amorphous hafnium aluminum lanthanum oxide (Al/(Hf+Al+La) = 0.15, La/(Hf+Al+La) = 0.06); r2SCAN+rVV10 (remark: a learned potential made the glass); density 8.52 g/cm3